DFT results

Nb$_3$AlC [Pm$\bar{3}$m] was studied in LAK, where its density of states within about 0.2 eV of the Fermi level equals 1.318 states/eV per atom.